PBEsol gives BaMgBiTaO6 (F-43m) a volume per atom of 12.8 Å^3/atom.